Calculated properties

the study of a defect (r²SCAN, against HSE06's band edges) predicts that the H(i) defect in orthorhombic calcium metagermanate perovskite has an E_f(defect) at EF = (EV + EC)/2 for the most favorable chemical potentials of 0.58 eV.
r2SCAN meta-GGA predicts that the 119Sn Mössbauer spectrum of Y2CoSn3 (space group Cm) has a site-averaged isomer shift δIS (CaSnO3 or SnO2 reference) of 1.96 mm/s.
r²SCAN+U predicts that ZnCoF6 (space group R-3) has an elastic constant C15 of -7.9 GPa.
r2SCAN meta-GGA predicts that Sm2Zn(SO4)2(TeO3)2 (space group P-1) has an incompressibility of 47 GPa.
r²SCAN+rVV10 gives CuZr2S4 (space group Fd-3m, #227) an incompressibility of 99 GPa.
HSE06 hybrid DFT gives a vacancy of Hf next to a vacancy of O in HfZrO4 (space group Pc) (an ordered alloy) (remark: the host may rearrange around v_Hf–v_O(+2); a lower state of v_Hf–v_O(+2) may be missing) a total magnetisation (charge state +2) of 0 μ_B.
r2SCAN meta-GGA predicts that ScRuPdSn (space group F-43m) has an interband ε2 at 3 eV of 12 and an interband ε2 at 5 eV of 10.
optB88-vdW predicts that RbVOI4 (space group C2/m, #12) has a magnetic moment of 0.12 μB/atom.
HSE06 hybrid DFT predicts that Bi on Sr's site in SrBi2O6 (space group P-31m) (remark: further charges may be stable) has a transition level ε(+1/0) measured from the VBM of 2.72 eV and a transition level ε(+1/0) measured down from the CBM of 0.05 eV.
r²SCAN+rVV10 gives C8H7BrO4 (space group P21/c) a calculated band gap Eg of 2.22 eV.
MACE-MPA-0 (machine-learned potential) predicts that InGa2Al3As4Bi2 (space group Cm, #8) has a heat of formation of -0.18 eV per atom.
rev-vdW-DF2 predicts that Ga7AlSe5S3 (space group P3m1, #156) (strained +6.75% in shear between [1-100] and [11-20]) has an electron effective mass of 0.41 m_0.
r²SCAN+rVV10 gives Tl2Ag2NpSe4 (space group C2/m, #12) a hole effective mass along b of 0.50 m_0, a valence-band hole effective mass at an angle of 16° to a of 2.5 m_0 and a hole mass 16° off the ab-plane normal of 3.8 m_0.
r2SCAN meta-GGA gives potassium yttrium sulfate (space group P-3, #147) a 3p orbital population per K atom (occupied states) of 6.0, a normalized first moment of the occupied K 3p projected density of states about the VBM of -10.81 eV, a 4d orbital population per Y atom (occupied states) of 1.1, a normalized first moment of the occupied Y 4d projected density of states about the VBM of -4.07 eV, a 3p orbital population per S atom (occupied states) of 1.2 and a normalized first moment of the occupied S 3p projected density of states about the VBM of -5.90 eV.
r2SCAN meta-GGA gives ScNiRu2C (space group P4/mmm) a heat of formation of -0.32 eV per atom.
r²SCAN+rVV10 gives Hf2AsSe2 (space group R-3m) a calculated band gap with SOC of 0.00 eV.